Crystal	Symmetry	Functional	Result
kalicinite (KHCO₃)	-	r2SCAN+rVV10	unit cell volume 291.4 Å³; number of formula units Z 4
BaZrNb₂O₈	P3̄m1	r2SCAN+D3(BJ)-ATM	unit cell volume 216.6 Å³; number of atoms in the cell 12
Sc2MgHfGa2B7	R-3m	r²SCAN	unit cell volume (hexagonal axes) 894.7 Å³; number of atoms in the cell 78
TiTaAuC	R3m	PET-MAD-S 1.6 (machine-learned potential)	unit cell volume (hexagonal axes) 171.3 Å³; number of formula units Z 3
In₄AlPSb₄	Imm2	HSE	unit cell volume 632.8 Å³; number of formula units Z 2
SrMg₅Bi₄	P3̄m1	DFT-LDA	unit cell volume (Z = 1) 284.7 Å³
UNiAs₂	P4/nmm	r²SCAN	unit cell volume 146.2 Å³; number of formula units Z 2
Zn₃SnSe₅	C222₁	r2SCAN+rVV10	unit cell volume (Z = 4) 888.5 Å³; volume per atom 24.68 Å³
KAgB2H8	P3m1	GGA-PBEsol	unit cell volume (Z = 1) 153.7 Å³
Pt₅NiGe₂Si	Pm	MACE-MPA-0 (machine-learned potential)	unit cell volume 134.4 Å³; number of formula units Z 1
NbNi₆In	P4/mmm	GGA-PBEsol	unit cell volume (8 atoms) 97.23 Å³
Ba₂Pt₃	Cmce	r²SCAN	unit cell volume 504.8 Å³; number of atoms in the cell 20